Simulation summary

Q: What does DFT-HSE06 give for Sc on Hf's site next to W on Hf's site in HfZrO4 [Pc] (an ordered alloy) (remark: some electrons of Sc_Hf–W_Hf(-4) may be the host's own; some electrons of W_Hf(-3) may be the host's own)?
A: The pairing energy for Sc_Hf′ + W_Hf′′′ → (Sc_Hf-W_Hf)′′′′ (isolated defects minus complex) is -0.29 eV.

Q: What does r²SCAN+rVV10 give for La₂MgS₄ [#62]?
A: The avg. Bader charge (La) is 1.97 e, the avg. Bader charge (Mg) is 1.68 e and the avg. Bader charge (S) is -1.41 e.

Q: What does DFT-r2SCAN give for Na2CdGeS4 [I-42m]?
A: The orientationally averaged electronic relative permittivity εr,∞ is 4.901, the direction-averaged n(0) is 2.214 and the signed birefringence (nε − nω) is 0.275.

Q: What does DFT-r2SCAN give for La₃Ni₃Zn [#63]?
A: The ε″ (interband, 0.5 eV) is 84, the ε″ (interband, 0.75 eV) is 55, the ε″ (interband, 1 eV) is 43, the ε″ (interband, 1.25 eV) is 33, the ε″ (interband, 1.5 eV) is 28 and the ε″ (interband, 2 eV) is 21.

Q: What does DFT-r2SCAN give for Al₂KRbTe₄ [#10]?
A: The mh* (harmonic average over directions) is 1.100 m0.

Task: estimate the r²SCAN+rVV10 result for Ni(NH3)4(SCN)2 [C2/m].
Answer: hole effective mass mh* at 20° to the [101̄] axis 8.7 m0 and effective hole mass parallel to b 17 m0

Q: What does r²SCAN+U give for Fe₅Li₅O₁₂Ti₂ [#5]?
A: The formation enthalpy is -2.2 eV/atom.

Q: What does r²SCAN+rVV10 give for BiCl₆Rh [#5]?
A: The Vzz(Bi) is 14.3 ×10²¹ V/m², the ηQ(Bi) is 0.27, the Bi quadrupolar coupling magnitude is 145 MHz, the highest ν_NQR(Bi) is 24.1 MHz, the Vzz(Rh) is -1.04 ×10²¹ V/m² and the ηQ(Rh) is 0.91.

Task: estimate the DFT-r2SCAN result for GaHf5S8 [C2/m].
Answer: avg. Bader charge (Ga) 0.59 e, avg. Bader charge (Hf) 1.96 e and avg. Bader charge (S) -1.30 e

Task: estimate the MACE-MPA-0 (machine-learned potential) result for CoRh [#221].
Answer: V/N 13 Å^3/atom

Q: What does mBEEF give for Ge₂H₈NO₂P [#14] (remark: doubtful: it includes the strain energy of another functional's geometry)?
A: The formation enthalpy is -0.5 eV/atom.

Q: What does DFT-r2SCAN give for KScSnF6 [P3]?
A: The electron effective mass mn* (density of states) is 2.7 m0, the effective density of states in the conduction band at 300 K is 1.1e+20 per cm³, the energy separation between the two lowest conduction bands is 0.31 eV, the mh is 4.6 m0, the hole DOS effective mass is 7.1 m0 and the NV (300 K) is 4.8e+20 per cm³.